DFT results

[hybrid DFT (HSE06)] K₂Tl₄O₇ (P-31m): calculated min. direct gap = 1.22 eV, calculated Eg (with SOC) = 1.13 eV, calculated Eg^dir (with SOC) = 1.18 eV
[hybrid DFT (HSE06)] K2Ca3Si3O10 (C2/c): calculated min. direct gap = 6.71 eV, calculated Eg (with SOC) = 6.69 eV
[hybrid DFT (HSE06)] HoGaO₃ (Pnma) (remark: 4f levels left out): calculated min. direct gap = 5.81 eV
[hybrid DFT (HSE06)] C₁₄H₁₀N₂Se (C2/c): calculated min. direct gap = 3.62 eV, calculated Eg (with SOC) = 3.57 eV
[CAM-B3LYP] NaSb (P2₁/c), structure relaxed with r2SCAN+rVV10: calculated min. direct gap = 3.47 eV [measured: band gap 0.8 eV (monoclinic, approximate)]
[GW (G₀W₀@HSE06)] TbMoB₄ (Pbam) (remark: 4f levels left out): calculated min. direct gap = 0.55 eV, Z_VBM = 0.77, quasiparticle weight at the conduction band minimum = 0.79
[hybrid DFT (HSE06)] Na₂BeO₂ (sodium beryllate) (P2₁/c): calculated min. direct gap = 4.54 eV, calculated Eg (with SOC) = 4.48 eV
[r2SCAN+rVV10] hexagonal barium dibromide (P-62m): calculated min. direct gap = 4.25 eV
[GW (G₀W₀@r2SCAN)] CaTiTeO₆ (P312): calculated min. direct gap = 5.31 eV, Z_VBM = 0.75, quasiparticle weight at the conduction band minimum = 0.77, calculated Eg (with SOC) = 4.98 eV, calculated Eg^dir (with SOC) = 5.30 eV
[hybrid DFT (HSE06)] HgCd₃S₄ (P-43m): calculated min. direct gap = 1.63 eV, calculated Eg (with SOC) = 1.61 eV, mass per unit volume = 5.40 g/cc, energy relative to competing phases = 3 meV per atom